Compound  Space group  Functional  Result
W2CrMn  Fm-3m  AM05  unit-cell volume (16 atoms) 210.8 Å³
Al4Pt2Mn  P4/mmm  r2SCAN  volume of the conventional unit cell 108.1 Å³; number of formula units Z 1; volume per atom 15.45 Å³
Sn3Pd6SrBa2  C2/m  r2SCAN  cell volume 608.4 Å³; number of atoms in the cell 24
L12 Au3Pt  -  r2SCAN  unit cell volume (Z = 1) 67.79 Å³
SnGaRh4Mg2  P4/mmm  r2SCAN  volume of the unit cell 117.4 Å³; number of formula units Z 1; volume per atom 14.68 Å³
AuKRbAs  Ama2  HSEsol+SOC  conventional cell volume 485.1 Å³; number of formula units Z 4
VTiW2O8  Cmm2  PBEsol  unit cell volume (24 atoms) 253.7 Å³; volume per atom 10.57 Å³
ThGdB8  Cmmm  r2SCAN  conventional cell volume (40 atoms) 423.6 Å³
pyrite-type rhodium diselenide  -  r2SCANh  cell volume V (12 atoms) 220.8 Å³
L10 ZnPt  -  PBEsol  unit cell volume (Z = 1) 27.93 Å³; volume per atom 13.96 Å³
Zn3CdSe4  P-4m2  PBEsol+U  unit cell volume 187.5 Å³; number of formula units Z 1
LiRb2PS4  C2/c  r2SCAN  cell volume V (Z = 4) 893.8 Å³; volume per atom 27.93 Å³